formula, symmetry, method, result
PdSr3Ba, "Cmmm, no. 65", r2SCAN+rVV10, mean Bader effective charge QB of Ba 0.56 e; mean Bader effective charge QB of Sr 0.63 e; mean Bader effective charge QB of Pd -2.46 e
ZrFe5Al7, Imm2, r2SCAN, mean Bader effective charge QB of Zr 1.42 e; mean Bader effective charge QB of Fe -1.60 e; mean Bader effective charge QB of Al 0.94 e
SrRhBi3, Pmn21, r2SCAN+rVV10, mean Bader effective charge QB of Sr 1.39 e; mean Bader effective charge QB of Rh -0.74 e; mean Bader effective charge QB of Bi -0.22 e
Na3SeO4F, "P-43m, no. 215", r2SCAN, mean Bader effective charge QB of Na 0.90 e; mean Bader effective charge QB of Se 2.95 e; mean Bader effective charge QB of O -1.19 e; mean Bader effective charge QB of F -0.88 e